Calculated properties

According to r2SCAN+rVV10, a-Al2O3–Y2O3–HfO2–TiO2 (33.1 mol% Al2O3, 17.3 mol% Y2O3, 28.6 mol% HfO2, 21.1 mol% TiO2) (remark: a learned potential made the glass; this method failed its lab check; its conductivities tend to be low) has an Allen-Feldman thermal conductivity at 600 K of 1.16 W/mK. At the r2SCAN+rVV10 level, a-ZnO-Ga2O3-In2O3 (25.4 mol% Ga2O3 and 19.6 mol% In2O3, balance ZnO) (remark: a learned potential made the glass; this method failed its lab check; its conductivities tend to be low) shows an Allen-Feldman thermal conductivity at 600 K of 0.864 W/mK. According to r2SCAN+rVV10, a-N36Si64 (mass density 2.362 g cm⁻³) (remark: a learned potential made the glass; this method failed its lab check; its conductivities tend to be low) has an Allen-Feldman thermal conductivity at 600 K of 0.953 W/mK. At the r2SCAN+rVV10 level, a-Al0.73Hf0.27O1.25N0.26 (remark: a learned potential made the glass; this method failed its lab check; its conductivities tend to be low) shows an Allen-Feldman thermal conductivity at 600 K of 1.26 W/mK. At the r2SCAN+rVV10 level, a-Te65Sb22Se13 (remark: a learned potential made the glass; this method failed its lab check; its conductivities tend to be low) shows an Allen-Feldman thermal conductivity at 100 K of 0.148 W/mK, an Allen-Feldman thermal conductivity at 150 K of 0.154 W/mK, an Allen-Feldman thermal conductivity at 200 K of 0.156 W/mK, an Allen-Feldman thermal conductivity at 250 K of 0.157 W/mK, an Allen-Feldman thermal conductivity at 400 K of 0.158 W/mK and an Allen-Feldman thermal conductivity at 500 K of 0.158 W/mK. According to r2SCAN+rVV10, a-B78H12Si10 (mass density 2.146 g cm⁻³) (remark: a learned potential made the glass; this method failed its lab check; its conductivities tend to be low) has an Allen-Feldman thermal conductivity at 600 K of 1.21 W/mK. At the r2SCAN+rVV10 level, amorphous Si58Al42 oxide (remark: a learned potential made the glass; this method failed its lab check; its conductivities tend to be low) shows an Allen-Feldman thermal conductivity at 100 K of 0.443 W/mK, an Allen-Feldman thermal conductivity at 150 K of 0.632 W/mK, an Allen-Feldman thermal conductivity at 200 K of 0.767 W/mK, an Allen-Feldman thermal conductivity at 250 K of 0.866 W/mK, an Allen-Feldman thermal conductivity at 400 K of 1.04 W/mK and an Allen-Feldman thermal conductivity at 500 K of 1.10 W/mK. At the r2SCAN+rVV10 level, amorphous Si55K30Na15 oxide (remark: a learned potential made the glass; this method failed its lab check; its conductivities tend to be low) shows an Allen-Feldman thermal conductivity at 600 K of 0.695 W/mK. According to r2SCAN+rVV10, amorphous Si47Te53 (remark: a learned potential made the glass; this method failed its lab check; its conductivities tend to be low) has an Allen-Feldman thermal conductivity at 600 K of 0.148 W/mK. According to r2SCAN+rVV10, a-Te57Ge23Sn14Si6 (remark: a learned potential made the glass; this method failed its lab check; its conductivities tend to be low) has an Allen-Feldman thermal conductivity at 600 K of 0.149 W/mK. At the r2SCAN+rVV10 level, a-Al0.54La0.46O1.39N0.07 (remark: a learned potential made the glass; this method failed its lab check; its conductivities tend to be low) shows an Allen-Feldman thermal conductivity at 600 K of 0.891 W/mK. At the r2SCAN+rVV10 level, amorphous Si53Ca47 oxynitride with 16% N (remark: a learned potential made the glass; this method failed its lab check; its conductivities tend to be low) shows an Allen-Feldman thermal conductivity at 100 K of 0.474 W/mK, an Allen-Feldman thermal conductivity at 150 K of 0.648 W/mK, an Allen-Feldman thermal conductivity at 200 K of 0.759 W/mK, an Allen-Feldman thermal conductivity at 250 K of 0.835 W/mK, an Allen-Feldman thermal conductivity at 400 K of 0.959 W/mK and an Allen-Feldman thermal conductivity at 500 K of 1.00 W/mK. According to r2SCAN+rVV10, amorphous Si45As6Se49 (remark: a learned potential made the glass; this method failed its lab check; its conductivities tend to be low) has an Allen-Feldman thermal conductivity at 100 K of 0.159 W/mK, an Allen-Feldman thermal conductivity at 150 K of 0.180 W/mK, an Allen-Feldman thermal conductivity at 200 K of 0.192 W/mK, an Allen-Feldman thermal conductivity at 250 K of 0.199 W/mK, an Allen-Feldman thermal conductivity at 400 K of 0.209 W/mK and an Allen-Feldman thermal conductivity at 500 K of 0.212 W/mK. At the r2SCAN+rVV10 level, a-Se48Te34Ge18 (remark: a learned potential made the glass; this method failed its lab check; its conductivities tend to be low) shows an Allen-Feldman thermal conductivity at 600 K of 0.124 W/mK. According to r2SCAN+rVV10, amorphous Sn74Si26 oxide (remark: a learned potential made the glass; this method failed its lab check; its conductivities tend to be low) has an Allen-Feldman thermal conductivity at 100 K of 0.377 W/mK, an Allen-Feldman thermal conductivity at 150 K of 0.496 W/mK, an Allen-Feldman thermal conductivity at 200 K of 0.575 W/mK, an Allen-Feldman thermal conductivity at 250 K of 0.631 W/mK, an Allen-Feldman thermal conductivity at 400 K of 0.719 W/mK and an Allen-Feldman thermal conductivity at 500 K of 0.747 W/mK. At the r2SCAN+rVV10 level, amorphous In16P12Te72 (remark: a learned potential made the glass; this method failed its lab check; its conductivities tend to be low) shows an Allen-Feldman thermal conductivity at 600 K of 0.131 W/mK. At the r2SCAN+rVV10 level, a-N19Si81 (mass density 2.289 g cm⁻³) (remark: a learned potential made the glass; this method failed its lab check; its conductivities tend to be low) shows an Allen-Feldman thermal conductivity at 100 K of 0.430 W/mK, an Allen-Feldman thermal conductivity at 150 K of 0.579 W/mK, an Allen-Feldman thermal conductivity at 200 K of 0.665 W/mK, an Allen-Feldman thermal conductivity at 250 K of 0.716 W/mK, an Allen-Feldman thermal conductivity at 400 K of 0.784 W/mK and an Allen-Feldman thermal conductivity at 500 K of 0.802 W/mK. At the r2SCAN+rVV10 level, amorphous B42C41Si10H7 at 2.721 g/cm³ (remark: a learned potential made the glass; the glass is under strong stress; this method failed its lab check; its conductivities tend to be low) shows an Allen-Feldman thermal conductivity at 100 K of 0.471 W/mK, an Allen-Feldman thermal conductivity at 150 K of 0.839 W/mK, an Allen-Feldman thermal conductivity at 200 K of 1.17 W/mK, an Allen-Feldman thermal conductivity at 250 K of 1.44 W/mK, an Allen-Feldman thermal conductivity at 400 K of 1.95 W/mK and an Allen-Feldman thermal conductivity at 500 K of 2.13 W/mK. According to r2SCAN+rVV10, a-SiO2–Al2O3–Na2O–B2O3 (68.4 mol% SiO2, 13.2 mol% Al2O3, 10.5 mol% Na2O, 7.9 mol% B2O3) (remark: a learned potential made the glass; this method failed its lab check; its conductivities tend to be low) has an Allen-Feldman thermal conductivity at 100 K of 0.408 W/mK, an Allen-Feldman thermal conductivity at 150 K of 0.559 W/mK, an Allen-Feldman thermal conductivity at 200 K of 0.663 W/mK, an Allen-Feldman thermal conductivity at 250 K of 0.737 W/mK, an Allen-Feldman thermal conductivity at 400 K of 0.869 W/mK and an Allen-Feldman thermal conductivity at 500 K of 0.917 W/mK. At the r2SCAN+rVV10 level, a-As40Se60 (remark: a learned potential made the glass; this method failed its lab check; its conductivities tend to be low) shows an Allen-Feldman thermal conductivity at 600 K of 0.151 W/mK. At the r2SCAN+rVV10 level, amorphous Ga2O3-doped In2O3 (21 mol% Ga2O3) (remark: a learned potential made the glass; this method failed its lab check; its conductivities tend to be low) shows an Allen-Feldman thermal conductivity at 600 K of 0.910 W/mK. At the r2SCAN+rVV10 level, amorphous Al73Ge27 oxide (remark: a learned potential made the glass; this method failed its lab check; its conductivities tend to be low) shows an Allen-Feldman thermal conductivity at 100 K of 0.485 W/mK, an Allen-Feldman thermal conductivity at 150 K of 0.738 W/mK, an Allen-Feldman thermal conductivity at 200 K of 0.930 W/mK, an Allen-Feldman thermal conductivity at 250 K of 1.07 W/mK, an Allen-Feldman thermal conductivity at 400 K of 1.31 W/mK and an Allen-Feldman thermal conductivity at 500 K of 1.39 W/mK. At the r2SCAN+rVV10 level, a-SiO2–Li2O–B2O3 (75.8 mol% SiO2, 15.5 mol% Li2O, 8.7 mol% B2O3) (remark: a learned potential made the glass; this method failed its lab check; its conductivities tend to be low) shows an Allen-Feldman thermal conductivity at 100 K of 0.441 W/mK, an Allen-Feldman thermal conductivity at 150 K of 0.620 W/mK, an Allen-Feldman thermal conductivity at 200 K of 0.748 W/mK, an Allen-Feldman thermal conductivity at 250 K of 0.841 W/mK, an Allen-Feldman thermal conductivity at 400 K of 1.01 W/mK and an Allen-Feldman thermal conductivity at 500 K of 1.07 W/mK. According to r2SCAN+rVV10, a-Si0.79Al0.21O1.35N0.36 (remark: a learned potential made the glass; this method failed its lab check; its conductivities tend to be low) has an Allen-Feldman thermal conductivity at 100 K of 0.457 W/mK, an Allen-Feldman thermal conductivity at 150 K of 0.681 W/mK, an Allen-Feldman thermal conductivity at 200 K of 0.845 W/mK, an Allen-Feldman thermal conductivity at 250 K of 0.965 W/mK, an Allen-Feldman thermal conductivity at 400 K of 1.18 W/mK and an Allen-Feldman thermal conductivity at 500 K of 1.26 W/mK. According to r2SCAN+rVV10, a-Al2O3–Y2O3–HfO2 (52.7 mol% Al2O3, 25.9 mol% Y2O3, 21.4 mol% HfO2) (remark: a learned potential made the glass; this method failed its lab check; its conductivities tend to be low) has an Allen-Feldman thermal conductivity at 600 K of 1.18 W/mK. According to r2SCAN+rVV10, a-PbO–GeO2–Bi2O3–Nb2O5 (50.3 mol% PbO, 29.9 mol% GeO2, 12.6 mol% Bi2O3, 7.2 mol% Nb2O5) (remark: a learned potential made the glass; this method failed its lab check; its conductivities tend to be low) has an Allen-Feldman thermal conductivity at 100 K of 0.248 W/mK, an Allen-Feldman thermal conductivity at 150 K of 0.313 W/mK, an Allen-Feldman thermal conductivity at 200 K of 0.358 W/mK, an Allen-Feldman thermal conductivity at 250 K of 0.390 W/mK, an Allen-Feldman thermal conductivity at 400 K of 0.440 W/mK and an Allen-Feldman thermal conductivity at 500 K of 0.456 W/mK. At the r2SCAN+rVV10 level, a-Al2O3–BaO (42.9 mol% Al2O3, 57.1 mol% BaO) (remark: a learned potential made the glass; this method failed its lab check; its conductivities tend to be low) shows an Allen-Feldman thermal conductivity at 100 K of 0.348 W/mK, an Allen-Feldman thermal conductivity at 150 K of 0.467 W/mK, an Allen-Feldman thermal conductivity at 200 K of 0.548 W/mK, an Allen-Feldman thermal conductivity at 250 K of 0.606 W/mK, an Allen-Feldman thermal conductivity at 400 K of 0.700 W/mK and an Allen-Feldman thermal conductivity at 500 K of 0.730 W/mK. At the r2SCAN+rVV10 level, amorphous Si63Ca14Zn12Zr11 oxide (remark: a learned potential made the glass; this method failed its lab check; its conductivities tend to be low) shows an Allen-Feldman thermal conductivity at 100 K of 0.404 W/mK, an Allen-Feldman thermal conductivity at 150 K of 0.538 W/mK, an Allen-Feldman thermal conductivity at 200 K of 0.628 W/mK, an Allen-Feldman thermal conductivity at 250 K of 0.691 W/mK, an Allen-Feldman thermal conductivity at 400 K of 0.803 W/mK and an Allen-Feldman thermal conductivity at 500 K of 0.843 W/mK. At the r2SCAN+rVV10 level, a-B45H26N29 (mass density 2.031 g cm⁻³) (remark: a learned potential made the glass; this method failed its lab check; its conductivities tend to be low) shows an Allen-Feldman thermal conductivity at 100 K of 0.360 W/mK, an Allen-Feldman thermal conductivity at 150 K of 0.585 W/mK, an Allen-Feldman thermal conductivity at 200 K of 0.787 W/mK, an Allen-Feldman thermal conductivity at 250 K of 0.960 W/mK, an Allen-Feldman thermal conductivity at 400 K of 1.32 W/mK and an Allen-Feldman thermal conductivity at 500 K of 1.46 W/mK. At the r2SCAN+rVV10 level, a-PbO–BaO–Bi2O3 (54.1 mol% PbO, 37.8 mol% BaO, 8.1 mol% Bi2O3) (remark: a learned potential made the glass; this method failed its lab check; its conductivities tend to be low) shows an Allen-Feldman thermal conductivity at 100 K of 0.211 W/mK, an Allen-Feldman thermal conductivity at 150 K of 0.258 W/mK, an Allen-Feldman thermal conductivity at 200 K of 0.291 W/mK, an Allen-Feldman thermal conductivity at 250 K of 0.312 W/mK, an Allen-Feldman thermal conductivity at 400 K of 0.343 W/mK and an Allen-Feldman thermal conductivity at 500 K of 0.351 W/mK. According to r2SCAN+rVV10, amorphous Sb17Se73S10 (remark: a learned potential made the glass; this method failed its lab check; its conductivities tend to be low) has an Allen-Feldman thermal conductivity at 100 K of 0.126 W/mK, an Allen-Feldman thermal conductivity at 150 K of 0.132 W/mK, an Allen-Feldman thermal conductivity at 200 K of 0.134 W/mK, an Allen-Feldman thermal conductivity at 250 K of 0.135 W/mK, an Allen-Feldman thermal conductivity at 400 K of 0.137 W/mK and an Allen-Feldman thermal conductivity at 500 K of 0.137 W/mK. At the r2SCAN+rVV10 level, amorphous Hf79Mg16La5 oxide (remark: a learned potential made the glass; this method failed its lab check; its conductivities tend to be low) shows an Allen-Feldman thermal conductivity at 600 K of 0.975 W/mK.